Computed values

Q: What does r²SCAN give for rhombohedral Li2ScO6I (R-3, No. 148) (under 8 GPa) (remark: without LO-TO splitting)?
A: The top optical phonon is 819 cm-1.

Task: estimate the r²SCAN result for Rb2AuF5 (P4/mmm) (remark: without LO-TO splitting).
Answer: top optical phonon 560 cm-1

Task: estimate the SevenNet-0 (machine-learned potential) result for trigonal ZnNiSb2 (P-3m1, No. 164) (remark: without LO-TO splitting).
Answer: top optical phonon 218 cm-1

Task: estimate the r²SCAN result for tetragonal Y4ZrN5 (I4/m, No. 87) (remark: without LO-TO splitting).
Answer: top optical phonon 504 cm-1

Q: What does PET-MAD-S 1.6 (machine-learned potential) give for cubic Cs2RbPF6 (Fm-3m, No. 225) (constrained to the Cs2RbAsF6 lattice) (remark: without LO-TO splitting)?
A: The top optical phonon is 448 cm-1.

Task: estimate the PET-MAD-S 1.6 (machine-learned potential) result for rhombohedral Na2AgTlF6 (R3, No. 146) (remark: without LO-TO splitting).
Answer: top optical phonon 424 cm-1

Task: estimate the r2SCAN+rVV10 result for rhombohedral SrCaSeS (R3m, No. 160) (remark: without LO-TO splitting).
Answer: top optical phonon 239 cm-1

Task: estimate the r²SCAN result for trigonal In3AlAs2Sb2 (P3m1, No. 156) (remark: without LO-TO splitting).
Answer: top optical phonon 337 cm-1